{"formula": "SCl6", "sg": "R-3", "xc": "r2SCAN+rVV10", "principal component of the electric field gradient at the chlorine nucleus [10²¹ V/m²]": 42.02, "EFG asymmetry parameter η at Cl": 0.06, "chlorine-35 nuclear quadrupole resonance (NQR) frequency [MHz]": 41.53, "³⁵Cl nuclear quadrupole coupling constant [MHz]": 83.01}